Simulation summary

Q: What does r²SCAN give for HMgPd3 (Pm-3m)?
A: The real part of the dielectric function at 633 nm is 0.54 and the imaginary relative permittivity (2nk) at 633 nm is 21.

Task: estimate the r²SCAN result for anti-rutile NTi2.
Answer: real part of the dielectric function at 633 nm 5.7 and imaginary relative permittivity (2nk) at 633 nm 19

Task: estimate the r²SCAN result for HfNbMn (I4mm).
Answer: real part of the dielectric function at 633 nm 7.8 and imaginary relative permittivity (2nk) at 633 nm 32

Task: estimate the r²SCAN result for AuZn2Zr (Cmcm).
Answer: real part of the dielectric function at 633 nm 1.5 and imaginary relative permittivity (2nk) at 633 nm 24

Q: What does r²SCAN give for AgCu2NiSc4 (R-3m)?
A: The real part of the dielectric function at 633 nm is -2.0 and the imaginary relative permittivity (2nk) at 633 nm is 6.9.

Q: What does r²SCAN give for Ba2Ag3Zn4In (P-4m2)?
A: The real part of the dielectric function at 633 nm is -14 and the imaginary relative permittivity (2nk) at 633 nm is 14.

Q: What does r²SCAN give for AlGaRh4Sc2 (P4/mmm)?
A: The real part of the dielectric function at 633 nm is -4.0 and the imaginary relative permittivity (2nk) at 633 nm is 19.

Task: estimate the r²SCAN result for Sr3Pd7Al2 (R-3m).
Answer: real part of the dielectric function at 633 nm -5.4 and imaginary relative permittivity (2nk) at 633 nm 17

Q: What does r²SCAN give for Nb2Pt5Rh5 (C2/m)?
A: The real part of the dielectric function at 633 nm is -2.3 and the imaginary relative permittivity (2nk) at 633 nm is 41.

Q: What does r²SCAN give for AuGe3Pd4Y2 (P-4m2)?
A: The real part of the dielectric function at 633 nm is -4.8 and the imaginary relative permittivity (2nk) at 633 nm is 8.7.

Task: estimate the r²SCAN result for CoFe2Si (Pmmm).
Answer: real part of the dielectric function at 633 nm 0.13 and imaginary relative permittivity (2nk) at 633 nm 23

Task: estimate the r²SCAN result for Co2PdZr3 (P4/mmm).
Answer: real part of the dielectric function at 633 nm 1.1 and imaginary relative permittivity (2nk) at 633 nm 17

Q: What does r²SCAN give for Pd2ScZn9 (R-3m)?
A: The real part of the dielectric function at 633 nm is -1.6 and the imaginary relative permittivity (2nk) at 633 nm is 22.

Task: estimate the r²SCAN result for BaNi2Cu (R-3m).
Answer: real part of the dielectric function at 633 nm -3.8 and imaginary relative permittivity (2nk) at 633 nm 15

Task: estimate the r²SCAN result for Ba2Ga3Sn (Pmm2).
Answer: real part of the dielectric function at 633 nm -0.58 and imaginary relative permittivity (2nk) at 633 nm 17

Q: What does r2SCAN+rVV10 give for AlSbSe4 (C2/m)?
A: The real part of the dielectric function at 633 nm is 9.1 and the imaginary relative permittivity (2nk) at 633 nm is 2.8.

Q: What does r²SCAN give for La3Si3Zn2 (Cmcm)?
A: The real part of the dielectric function at 633 nm is 2.6 and the imaginary relative permittivity (2nk) at 633 nm is 16.

Task: estimate the r²SCAN result for Pt2RhIn (P4/mmm).
Answer: real part of the dielectric function at 633 nm -1.3 and imaginary relative permittivity (2nk) at 633 nm 25

Q: What does r²SCAN give for Ca2AgGaN (P21/m)?
A: The real part of the dielectric function at 633 nm is -2.7 and the imaginary relative permittivity (2nk) at 633 nm is 9.7.

Q: What does r²SCAN give for Hf2Pt9Sb (P4/mmm)?
A: The real part of the dielectric function at 633 nm is 17 and the imaginary relative permittivity (2nk) at 633 nm is 31.

Q: What does r²SCAN give for Ba3In2Sn2 (Immm)?
A: The real part of the dielectric function at 633 nm is 10 and the imaginary relative permittivity (2nk) at 633 nm is 17.

Q: What does r²SCAN give for C2Ga2Nb3Ta (P3m1)?
A: The real part of the dielectric function at 633 nm is 8.0 and the imaginary relative permittivity (2nk) at 633 nm is 17.